Computed values

Task: estimate the r2SCAN+SOC result for CoNi6Rh2 (C2/m).
Answer: spin contribution to the magnetization 0.91 T